At the MACE-MPA-0 (machine-learned potential) level, CoPdO₃ (R3c) (ordered R3 structure with 100% unlike-atom pairs) shows a relative energy vs. R3̄ ordering of 23.37 meV per atom.